Computed values

K3Tl3PbBr8 (R-3m) was studied in r²SCAN+rVV10, where its per-atom electron population of the occupied K(3p) states equals 6.0, its potassium 3p band centre (filled states only, valence band top at zero) equals -12.20 eV, its per-atom electron population of the occupied Tl(6s) states equals 2.0, its thallium 6s band centre (filled states only, valence band top at zero) equals -3.28 eV, its per-atom electron population of the occupied Tl(6p) states equals 0.8 and its per-atom electron population of the occupied Pb(6s) states equals 2.0. SnLa (Cmmm) was studied in r2SCAN meta-GGA, where its per-atom electron population of the occupied Sn(5p) states equals 2.7 and its mean energy of the filled tin 5p states measured from the Fermi level equals -2.20 eV. Zn6Ag3Pd (P2_1/m) was studied in r2SCAN meta-GGA, where its per-atom electron population of the occupied Pd(4d) states equals 9.6, its mean energy of the filled palladium 4d states measured from the Fermi level equals -3.45 eV, its per-atom electron population of the occupied Ag(4d) states equals 9.9, its mean energy of the filled silver 4d states measured from the Fermi level equals -5.45 eV, its per-atom electron population of the occupied Zn(3d) states equals 10 and its mean energy of the filled zinc 3d states measured from the Fermi level equals -7.80 eV. NiLa3Si3 (C2/m) was studied in r2SCAN meta-GGA, where its per-atom electron population of the occupied La(5d) states equals 2.3, its mean energy of the filled lanthanum 5d states measured from the Fermi level equals -2.12 eV, its per-atom electron population of the occupied La(4f) states equals 0.2, its mean energy of the filled lanthanum 4f states measured from the Fermi level equals -1.61 eV, its per-atom electron population of the occupied Ni(3d) states equals 8.8 and its mean energy of the filled nickel 3d states measured from the Fermi level equals -2.05 eV. La3Rh2Zn9 (Immm) was studied in r2SCAN meta-GGA, where its per-atom electron population of the occupied La(5d) states equals 2.9, its mean energy of the filled lanthanum 5d states measured from the Fermi level equals -2.27 eV, its per-atom electron population of the occupied La(4f) states equals 0.2, its mean energy of the filled lanthanum 4f states measured from the Fermi level equals -1.51 eV, its per-atom electron population of the occupied Rh(4d) states equals 8.7 and its mean energy of the filled rhodium 4d states measured from the Fermi level equals -2.21 eV. Within r2SCAN meta-GGA, GaPtYLa (Amm2) is found to have a per-atom electron population of the occupied Pt(5d) states of 8.9, a mean energy of the filled platinum 5d states measured from the Fermi level of -3.50 eV, a per-atom electron population of the occupied Ga(4s) states of 1.2, a mean energy of the filled gallium 4s states measured from the Fermi level of -6.43 eV, a per-atom electron population of the occupied Ga(4p) states of 2.4 and a mean energy of the filled gallium 4p states measured from the Fermi level of -1.96 eV. Within r²SCAN+rVV10, AlScPo3 (Ama2) is found to have a per-atom electron population of the occupied Sc(3d) states of 1.6, a scandium 3d band centre (filled states only, valence band top at zero) of -2.27 eV, a per-atom electron population of the occupied Al(3p) states of 1.8, an aluminum 3p band centre (filled states only, valence band top at zero) of -4.85 eV, a per-atom electron population of the occupied Po(6p) states of 4.4 and a polonium 6p band centre (filled states only, valence band top at zero) of -2.53 eV. Within r2SCAN meta-GGA, NiScBN (P4/nmm) is found to have a per-atom electron population of the occupied N(2p) states of 4.2 and a mean energy of the filled nitrogen 2p states measured from the Fermi level of -5.28 eV. Tl3RhO6 (R-3) was studied in r2SCAN meta-GGA, where its per-atom electron population of the occupied O(2p) states equals 4.9 and its mean energy of the filled oxygen 2p states measured from the Fermi level equals -3.48 eV. Within r2SCAN meta-GGA, SnAlPt2Ca (P4/nmm) is found to have a per-atom electron population of the occupied Pt(5d) states of 9.1, a mean energy of the filled platinum 5d states measured from the Fermi level of -3.80 eV, a per-atom electron population of the occupied Al(3p) states of 2.3, a mean energy of the filled aluminum 3p states measured from the Fermi level of -3.55 eV, a per-atom electron population of the occupied Sn(5s) states of 1.5 and a mean energy of the filled tin 5s states measured from the Fermi level of -8.10 eV. Within r²SCAN+rVV10, C7H6N4O4 (P-1) is found to have a per-atom electron population of the occupied N(2p) states of 2.7 and a nitrogen 2p band centre (filled states only, valence band top at zero) of -6.75 eV. β-PbAlO4B was studied in r2SCAN meta-GGA, where its per-atom electron population of the occupied B(2p) states equals 1.1, its boron 2p band centre (filled states only, valence band top at zero) equals -5.10 eV, its per-atom electron population of the occupied O(2p) states equals 5.0 and its oxygen 2p band centre (filled states only, valence band top at zero) equals -3.29 eV. Within r²SCAN+rVV10, ZnLa4Te3 (Cmmm) is found to have a per-atom electron population of the occupied Te(5s) states of 1.6, a mean energy of the filled tellurium 5s states measured from the Fermi level of -11.91 eV, a per-atom electron population of the occupied Te(5p) states of 4.4 and a mean energy of the filled tellurium 5p states measured from the Fermi level of -3.65 eV. Within r2SCAN meta-GGA, GaZn6Ag (R-3) is found to have a per-atom electron population of the occupied Ag(4d) states of 9.8, a mean energy of the filled silver 4d states measured from the Fermi level of -5.71 eV, a per-atom electron population of the occupied Zn(3d) states of 10, a mean energy of the filled zinc 3d states measured from the Fermi level of -8.09 eV, a per-atom electron population of the occupied Ga(4s) states of 1.7 and a mean energy of the filled gallium 4s states measured from the Fermi level of -6.89 eV. IrNiHf (P6_3/mmc) was studied in r2SCAN meta-GGA, where its per-atom electron population of the occupied Hf(5d) states equals 3.1, its mean energy of the filled hafnium 5d states measured from the Fermi level equals -3.20 eV, its per-atom electron population of the occupied Ni(3d) states equals 8.8, its mean energy of the filled nickel 3d states measured from the Fermi level equals -2.01 eV, its per-atom electron population of the occupied Ir(5d) states equals 8.0 and its mean energy of the filled iridium 5d states measured from the Fermi level equals -3.16 eV. Ga3Pt4HfCa2 (P-4m2) was studied in r2SCAN meta-GGA, where its per-atom electron population of the occupied Hf(5d) states equals 3.0, its mean energy of the filled hafnium 5d states measured from the Fermi level equals -3.06 eV, its per-atom electron population of the occupied Pt(5d) states equals 9.0, its mean energy of the filled platinum 5d states measured from the Fermi level equals -3.87 eV, its per-atom electron population of the occupied Ga(4s) states equals 1.3 and its mean energy of the filled gallium 4s states measured from the Fermi level equals -7.01 eV.